[r2SCAN+D3(BJ)] CuC₂N₃ in Cmcm, #63, under biaxial strain of +2% in the (010) plane, other dimensions fixed: lowest Γ-point phonon frequency excluding acoustic modes (imaginary reported as negative) = 13.05 cm-1
[DFT (r2SCAN)] Tb(HCO2)3 in R3m: powder SHG coefficient = 1.50 pm/V, d_max for E(2ω) ∥ E(ω) = 2.14 pm/V, Miller's delta = 0.198 pm/V
[r2SCAN+rVV10] Rb₂KCd₂Cl₇ in I4/mmm, #139: effective mass of electrons = 0.47 m₀
[DFT (r2SCAN)] La₃Si₂O₈F in C2/c, #15: 46 component of the elastic stiffness tensor in Voigt notation = 1.5 GPa
[hybrid DFT (HSE06)] Li₅BiS₄ in Immm, #71: theoretical direct band gap = 2.70 eV, theoretical band-gap energy (incl. SOC) = 1.88 eV, theoretical minimum direct band gap with spin-orbit coupling = 2.19 eV
[DFT (r2SCAN)] CaIrO₃ in P6₃22, #182: N_3d(EF) of Ca in states/(eV·Ca atom) = 0.053, N_5d(EF) of Ir in states/(eV·Ir atom) = 1.17, N_2p(EF) of O in states/(eV·O atom) = 0.29
[DFT (r2SCAN)] Fe₁₃Ge₃ in Pm3̄m, #221, for T = 600 K: median phonon MFP for thermal transport = 4.4 nm, κ-weighted median phonon speed = 3.1 km s⁻¹, median lifetime of the phonons responsible for heat conduction = 1.4 ps
[r2SCAN+D3(BJ)] I₃F in Cmc2₁, #36: average volume per atom = 36.4 Å3/atom